* Sn2Si3GeN8 (Pm, no. 6): r²SCAN unit-cell volume 174.3 Å³, number of formula units Z 1
* AlGaBP3 (Cm, no. 8): LDA unit-cell volume 201.8 Å³, number of formula units Z 2, volume per atom 16.82 Å³
* LiPr4CuO8 (Cmmm): r²SCAN unit-cell volume 391.7 Å³, number of formula units Z 2
* Ge2Sn3S4Se6 (P3m1, no. 156): r²SCAN+D3(BJ) unit-cell volume 353.4 Å³, number of formula units Z 1
* Mn3Fe5 (I4/mmm, no. 139): HSE12 (remark: doubtful: it relaxed to a cell whose proportions differ from the given one's by over 8%) unit-cell volume (Z = 2) 235.6 Å³
* GdNi3Sn2 (P6/mmm): r²SCAN unit-cell volume 314.3 Å³, number of atoms in the cell 18
* Cu2SrSi (Pmmn, no. 59): r²SCAN unit-cell volume (8 atoms) 155.6 Å³
* LuTi2Al3Ga (Fmm2): OFR2 unit-cell volume 486.2 Å³, number of atoms in the cell 28
* Al2ZnB6 (P6/mmm, no. 191): PET-OMAD-S (machine-learned potential) unit-cell volume 77.60 Å³, number of atoms in the cell 9, volume per atom 8.622 Å³
* LiYCd2Te4 (P3m1): r²SCAN+rVV10 unit-cell volume 264.4 Å³, number of formula units Z 1
* Zr2SnBaO6 (Pmm2, no. 25): PBEsol unit-cell volume 145.8 Å³, number of atoms in the cell 10
* SnGeC (P-1, no. 2): r²SCAN unit-cell volume (72 atoms) 1602 Å³
* CdAl2Se2Te2 (P1): PBEsol unit-cell volume (14 atoms) 397.6 Å³
* NiSi (F-43m, no. 216): PET-OMat-S (machine-learned potential) unit-cell volume (8 atoms) 135.7 Å³, volume per atom 16.96 Å³
* SnGa2MgN4 (I-42m, no. 121): r²SCAN+rVV10 unit-cell volume 199.8 Å³, number of formula units Z 2, volume per atom 12.49 Å³
* Ba2SiP4 (I-42d, no. 122): r²SCAN+rVV10 unit-cell volume 721.3 Å³, number of atoms in the cell 28
* Co2Si (Fm-3m, no. 225): r²SCAN unit-cell volume (12 atoms) 142.9 Å³
* La3Cs3Si2Br4 (Cc, no. 9): r²SCAN unit-cell volume (Z = 4) 1984 Å³
* AcCsS2 (R-3m, no. 166): r²SCAN unit-cell volume (hexagonal axes, Z = 3) 423.4 Å³, volume per atom 35.28 Å³
* SiSnO4 (Cmmm): PET-OMat-S+D3(BJ) (machine-learned potential) unit-cell volume 120.6 Å³, number of formula units Z 2
* Mn2C (I4/mcm, no. 140): PET-OMat-S (machine-learned potential) unit-cell volume 102.8 Å³, number of formula units Z 4, volume per atom 8.569 Å³
* GaAlN2 (Cm): PBEsol unit-cell volume 261.9 Å³, number of atoms in the cell 24
* cubic perovskite TaKO3: PBEsol unit-cell volume (Z = 1) 63.51 Å³
* ZnHgS2 (R3m, no. 160): HSE06 unit-cell volume (hexagonal axes) 548.6 Å³, number of atoms in the cell 24, volume per atom 22.86 Å³
* SbS (P-3m1): r²SCAN+D4 unit-cell volume 312.5 Å³, number of atoms in the cell 12
* Sn2NiPd4Co (Amm2, no. 38): PBEsol unit-cell volume 235.5 Å³, number of atoms in the cell 16, volume per atom 14.72 Å³
* NiFeNb3 (Fmmm, no. 69): PBEsol unit-cell volume 607.9 Å³, number of atoms in the cell 40
* SrZn2P2 (C2/m): r²SCAN unit-cell volume 204.7 Å³, number of formula units Z 2
* BaTiMnAs2O (Pmmm): HSE06 (remark: doubtful) unit-cell volume (Z = 1) 119.2 Å³
* Ag3LiRu2Sc6 (I4mm, no. 107): PBEsol unit-cell volume (Z = 2) 435.7 Å³
* SrRhIrO6 (P-31c): r²SCAN unit-cell volume 250.2 Å³, number of formula units Z 2
* Pt4Mg5Pr (Amm2, no. 38): r²SCAN unit-cell volume 388.0 Å³, number of formula units Z 2